Calculated properties

1. Ca2Cu4AlGe3 (P-4m2): DFT-r2SCAN minimum Cu–Ge interatomic distance 2.41 angstrom, minimum Cu–Al interatomic distance 2.48 angstrom, minimum Ca–Ge interatomic distance 3.09 angstrom
2. FeCoNiIr (Pmmm): DFT-r2SCAN minimum Co–Ir interatomic distance 2.56 angstrom, minimum Fe–Ni interatomic distance 2.56 angstrom
3. FePd4Cu5 (P4/mmm): DFT-r2SCAN minimum Fe–Cu interatomic distance 2.50 angstrom, minimum Pd–Cu interatomic distance 2.56 angstrom
4. RaHfF6 (R-3m): DFT-r2SCAN minimum Hf–F interatomic distance 2.00 angstrom, minimum Ra–F interatomic distance 2.85 angstrom
5. La3AsS6 (Cmc21): r2SCAN+rVV10 minimum As–S interatomic distance 2.27 angstrom, minimum La–S interatomic distance 2.82 angstrom
6. CoRu2Ir3 (P21/m): DFT-r2SCAN minimum Ru–Ir interatomic distance 2.62 angstrom, minimum Co–Ir interatomic distance 2.64 angstrom
7. NH4MoO3(IO3) (Pna21): r2SCAN+U minimum N–H interatomic distance 1.02 angstrom, minimum Mo–O interatomic distance 1.71 angstrom, minimum I–O interatomic distance 1.81 angstrom
8. MgTi4GaN2 (P-6m2): DFT-r2SCAN minimum Ti–N interatomic distance 2.07 angstrom, minimum Ti–Ga interatomic distance 2.77 angstrom, dNN(Mg–Mg) 3.02 angstrom